First-principles data

Calculations on TiRu<sub>2</sub>Pt<sub>2</sub>Al<sub>3</sub> (P4mm, no. 99) with DFT (PBEsol) yield a volume of the conventional unit cell (Z = 1) of 111.7 Å³. With r2SCAN meta-GGA, we obtain for CsNa<sub>2</sub>Bi (Fm-3m, no. 225) a cell volume V of 550.1 Å³ and a number of atoms in the cell of 16. With DFT (PBE), we obtain for pyrite-type PdAs<sub>2</sub> a unit-cell volume of 224.1 Å³ and a number of atoms in the cell of 12. Calculations on Ni<sub>2</sub>Sn<sub>2</sub>Al (P-3m1, no. 164) with DFT (PBEsol) yield a conventional cell volume of 82.47 Å³ and a number of formula units Z of 1. With r2SCAN+rVV10, we obtain for AuGaCl<sub>5</sub> (C2/c, no. 15) a volume of the conventional unit cell (Z = 4) of 738.1 Å³ and a volume per atom of 26.36 Å³. Calculations on Ru4RhCo3 (Pmm2) with SevenNet-l3i5 (machine-learned potential) yield a cell volume of 103.5 Å³ and a number of formula units Z of 1. Calculations on LiAgAlGaS<sub>4</sub> (I-4, no. 82) with DFT-LDA yield a conventional cell volume (Z = 2) of 312.8 Å³. Calculations on TiZrInGa (P4mm, no. 99) with DFT (PBEsol) yield a unit cell volume (4 atoms) of 72.90 Å³. Calculations on Pb3SSeTe (I4mm) with r2SCAN+SOC yield a volume of the unit cell of 371.6 Å³ and a number of atoms in the cell of 12. Calculations on Sr<sub>4</sub>Rh<sub>2</sub>TiO<sub>9</sub> (P321, no. 150) with r2SCAN meta-GGA yield a unit cell volume (48 atoms) of 644.6 Å³. Calculations on Pd<sub>2</sub>CuSn (Fm-3m, no. 225) with r2SCAN+rVV10 yield a unit cell volume of 244.4 Å³, a number of formula units Z of 4 and a volume per atom of 15.28 Å³. With vdW-DF, we obtain for NbPt<sub>2</sub> (Fd-3m, no. 227) a unit-cell volume (24 atoms) of 418.3 Å³. Calculations on HfSi7C8 (P3m1) with PET-OMAD-S (machine-learned potential) yield a cell volume V of 176.0 Å³, a number of atoms in the cell of 16 and a volume per atom of 11.00 Å³. With DFT (PBEsol), we obtain for Ir<sub>2</sub>Ag<sub>3</sub> (R-3m, no. 166) a unit cell volume (hexagonal axes) of 230.2 Å³ and a number of formula units Z of 3. With PET-MAD-S 1.6+D3(BJ) (machine-learned potential), we obtain for SnGeSb4Te8 (Cm) a volume of the unit cell of 892.2 Å³ and a number of formula units Z of 2. With r2SCAN meta-GGA, we obtain for Ti<sub>3</sub>Se<sub>3</sub>S (P6<sub>3</sub>/m, no. 176) a cell volume V (14 atoms) of 289.5 Å³.